Crystal	Symmetry	Case	Functional	Result
Sr2Mn3Sb2O2	I4/mmm	(118) surface, ending in half a plane of Mn over SrSb	r²SCAN	surface energy 0.8 J/m2
Mg4RhIrGe2	P-6m2, No. 187	(10-11) slab, Mg-terminated, with Mg, MgGe and Ir beneath and, on the other side, MgGe-terminated, with Rh beneath	r²SCAN	mean surface energy 1.31 J/m²; mean tensile surface stress averaged over directions 1.4 N/m